First-principles data

With PBEsol+DMFT, we obtain for a (10$\bar{1}$0)-oriented FeTaB surface (space group P$\bar{6}$2m) (20.5 Å thick film) a linear specific heat coefficient γ of 5.748 mJ/(mol K²). Calculations on GaTa$_{2}$B (space group P6$_{3}$/mmc) with r2SCAN yield an energy above the ground-state hull of 72 meV/atom, an E$_{coh}$ of 6.78 eV/atom, a N(E$_{F}$) of 0.21 per eV per atom, a band-structure Sommerfeld coefficient γ$_{band}$ of 2.00 mJ/(mol K²), a ρ of 12.38 g/cm^3 and an energy of formation including the spin-orbit interaction of -0.550 eV/atom.